At the PET-OMat-S (machine-learned potential) level, LiN3 (R-3m) shows a cell volume (hexagonal axes, 12 atoms) of 135.1 Å³.

At the HSE06+D3(BJ) level, Hf2SeS3 (Pm) shows a cell volume of 265.9 Å³, a number of formula units Z of 2 and a volume per atom of 22.16 Å³.

At the r2SCAN level, Ta3CoBi12O28 (P1) shows a cell volume of 639.3 Å³ and a number of atoms in the cell of 44.

According to PET-MAD-S 1.6 (machine-learned potential), Sn2Rb2H5Br (P4/mmm) has a cell volume of 218.4 Å³, a number of atoms in the cell of 10 and a volume per atom of 21.84 Å³.

According to r²SCAN+D4, PaNS (P4/nmm) has a cell volume (6 atoms) of 97.50 Å³.

According to GFN1-xTB (tight binding), TiGe3C4 (P3m1) has a cell volume of 97.52 Å³ and a number of formula units Z of 1.

At the r²SCAN+U+rVV10 level, CrBrCl (Cm) shows a cell volume (6 atoms) of 148.0 Å³.

At the PBE+U level, Magnéli phase V5O9 (P-1) shows a cell volume (28 atoms) of 293.2 Å³ and a volume per atom of 10.47 Å³.

According to r²SCAN+U, RhCoNiO4 (P4_122) has a cell volume of 297.4 Å³ and a number of atoms in the cell of 28.

According to SevenNet-l3i5 (machine-learned potential), VTiGeSi3 (C2) has a cell volume (12 atoms) of 165.6 Å³.

According to LDA, B2 MgAu (Pm-3m) has a cell volume (2 atoms) of 33.18 Å³.

At the PBEsol level, α-samarium metaborate shows a cell volume of 407.2 Å³ and a number of formula units Z of 4.

At the r2SCAN level, FeHf3N (Cmcm) shows a cell volume (Z = 4) of 312.0 Å³ and a volume per atom of 15.60 Å³.

At the r2SCAN level, Al2MgCa2 (Immm) shows a cell volume (Z = 2) of 267.2 Å³.

At the PET-OMat-S (machine-learned potential) level, ScPdNS (P4/mmm) shows a cell volume (Z = 1) of 57.29 Å³.

According to r2SCAN, Ca2HfTiO6 (R3) has a cell volume (hexagonal axes) of 383.4 Å³ and a number of atoms in the cell of 30.

According to PBEsol, zincblende indium(III) antimonide has a cell volume (Z = 4) of 277.0 Å³ and a volume per atom of 34.63 Å³.

At the r2SCAN level, HgS2O7 (P2_1) shows a cell volume of 307.8 Å³ and a number of formula units Z of 2.

According to PBEsol, CdGa2Se4 (cadmium selenogallate) (Aem2) has a cell volume (Z = 4) of 706.1 Å³ and a volume per atom of 25.22 Å³.

According to r2SCAN, Li4NCl (R-3m) has a cell volume (hexagonal axes) of 224.3 Å³, a number of atoms in the cell of 18 and a volume per atom of 12.46 Å³.

At the HSE06 level, BaBAsO5 (P3121) shows a cell volume of 331.2 Å³ and a number of atoms in the cell of 24.

According to PBE, CdSn2CaO4 (Pm) has a cell volume of 157.3 Å³ and a number of formula units Z of 1.

At the HISS level, TiIr (Pm-3m) shows a cell volume (2 atoms) of 29.30 Å³.

At the r2SCAN level, BiPd (Cm) shows a cell volume of 343.4 Å³ and a number of atoms in the cell of 16.

According to PET-OMat-S (machine-learned potential), orthorhombic BaBr2 (Pnma) has a cell volume of 430.5 Å³, a number of atoms in the cell of 12 and a volume per atom of 35.87 Å³.

At the rev-vdW-DF2 level, W2Re3S6Se4 (Cm) shows a cell volume of 566.9 Å³ and a number of formula units Z of 2.

At the LDA level, α-cristobalite silicon dioxide shows a cell volume of 151.6 Å³ and a number of atoms in the cell of 12.

According to r2SCAN, InMgCaBa (F-43m) has a cell volume (16 atoms) of 550.9 Å³ and a volume per atom of 34.43 Å³.

At the r²SCAN+D3(BJ) level, ordered Cd0.5Zn1.5SO (Amm2) shows a cell volume (16 atoms) of 271.8 Å³ and a volume per atom of 16.99 Å³.

According to MACE-MPA-0 (machine-learned potential), Sr2InVO6 (P4/mmm) has a cell volume (10 atoms) of 133.4 Å³ and a volume per atom of 13.34 Å³.

At the PET-OMat-S (machine-learned potential) level, wolframite-type nickel(II) tungstate shows a cell volume of 134.5 Å³ and a number of atoms in the cell of 12.

According to r2SCAN, X2-scandium monosilicate has a cell volume (64 atoms) of 750.1 Å³.